Q: What does DFT (r2SCAN) give for HoCuSi in No. 194?
A: The unit cell volume (Z = 2) is 109.0 Å³.

Task: estimate the DFT-LDA result for CdGeCl₄ in No. 12.
Answer: unit cell volume 281.7 Å³ and number of formula units Z 2

Task: estimate the DFT (PBEsol) result for RbPbP in No. 186.
Answer: conventional cell volume 195.0 Å³ and number of formula units Z 2

Task: estimate the vdW-DF3-opt1 result for YPdGe2 in R-3m.
Answer: unit cell volume (hexagonal axes, 12 atoms) 225.8 Å³ and volume per atom 18.82 Å³

Q: What does DFT (PBEsol) give for K₂HfF₄Br₂ in No. 12?
A: The unit cell volume (Z = 2) is 479.7 Å³.

Task: estimate the DFT (r2SCAN) result for Zr₅Sn₃O in No. 193.
Answer: cell volume 355.5 Å³ and number of formula units Z 2

Q: What does DFT (r2SCAN) give for AgScS₂ in No. 160?
A: The unit cell volume (hexagonal axes, Z = 3) is 250.3 Å³.

Q: What does DFT (r2SCAN) give for TiCoNi in No. 164?
A: The unit-cell volume (Z = 2) is 73.32 Å³ and the volume per atom is 12.22 Å³.

Task: estimate the DFT (r2SCAN) result for Pr₂Mo₄O₁₅ in No. 2.
Answer: volume of the conventional unit cell 654.8 Å³ and number of formula units Z 2

Task: estimate the DFT (PBEsol) result for YPt₂Cu₃ in No. 44.
Answer: unit cell volume 185.4 Å³, number of atoms in the cell 12 and volume per atom 15.45 Å³

Q: What does DFT (r2SCAN) give for pyrochlore Yb₂Ti₂O₇?
A: The volume of the conventional unit cell (Z = 8) is 995.7 Å³.

Q: What does SevenNet-0 (machine-learned potential) give for SmCoSi in No. 129?
A: The volume of the unit cell (Z = 2) is 111.6 Å³.

Task: estimate the PET-OMat-S (machine-learned potential) result for hexagonal ReB₂.
Answer: conventional cell volume 55.00 Å³, number of formula units Z 2 and volume per atom 9.167 Å³

Task: estimate the DFT (PBEsol) result for RbTlLaInO4 in P2/m.
Answer: volume of the unit cell 137.7 Å³ and number of formula units Z 1

Q: What does optB88-vdW give for B2 LuZn in Pm-3m?
A: The unit cell volume is 40.98 Å³, the number of formula units Z is 1 and the volume per atom is 20.49 Å³.

Q: What does r²SCAN+rVV10 give for La4GaTe3 in P2/c?
A: The conventional cell volume is 534.7 Å³ and the number of atoms in the cell is 16.

Task: estimate the DFT (PBEsol) result for CuGaSe₂ in No. 31.
Answer: conventional cell volume (8 atoms) 177.4 Å³

Task: estimate the DFT (PBEsol) result for MgCd₃S₃Se in No. 156.
Answer: volume of the conventional unit cell 200.7 Å³ and number of formula units Z 1

Q: What does PET-OMat-S (machine-learned potential) give for HfTi5Si4 in P4/m?
A: The conventional cell volume is 157.6 Å³ and the number of formula units Z is 1.

Task: estimate the MS-PBEl result for FeS in No. 187 (remark: not the ground state; doubtful).
Answer: cell volume 30.45 Å³, number of formula units Z 1 and volume per atom 15.23 Å³

Q: What does DFT (PBEsol) give for Ni₃Al₄ in No. 12?
A: The cell volume V (14 atoms) is 196.1 Å³ and the volume per atom is 14.01 Å³.

Q: What does rVV10 give for BiSbS₂F₂ in No. 31?
A: The cell volume (Z = 2) is 233.0 Å³.

Task: estimate the SevenNet-0+D3(BJ) (machine-learned potential) result for SnO₂ in No. 154.
Answer: unit cell volume 142.2 Å³ and number of formula units Z 3

Task: estimate the DFT (r2SCAN) result for MgHfGa in No. 194.
Answer: unit cell volume (Z = 2) 111.1 Å³